First-principles data

Compound, Space group, Case, Theory, red–green coordinate a*, CIELAB b*, C*ab, Solar absorptance of a flat surface [%], Visible light transmittance of a film 200 nm thick [%]
cubic Ba3LaV2Mo2O12, "Pn-3m, cubic", "wavelength: 555, thickness: 200", DFT-r2SCAN, 39, -13, 41, 59, 27